Simulation summary

formula, space group, functional, unit cell volume [Å³], number of formula units Z
Ti6C2O2N, C2/m, r2SCAN, 233.6, 2